Calculated properties

## NiSb2F8 [C2/c]
r2SCAN+U results
electric field gradient V_zz at Ni: -1.92 ×10²¹ V/m²
η of the EFG at Ni: 0.11
magnitude of e²qQ/h at the Ni site: 7.52 MHz
maximum nickel nuclear quadrupole resonance (NQR) frequency: 3.77 MHz
electric field gradient V_zz at Sb: -36.4 ×10²¹ V/m²
η of the EFG at Sb: 0.06

## LiScCoSb [F-43m]
r2SCAN shifted to the HSE06 gap results
zero-frequency electronic refractive index: 4.20
ε_inf: 17.7
n(589 nm): 5.49
energy at which direct absorption first reaches 1 per micrometre: 1.63 eV
computed absorption edge offset above E_g: 0.32 eV
energy at which direct absorption first reaches 10 per micrometre: 1.65 eV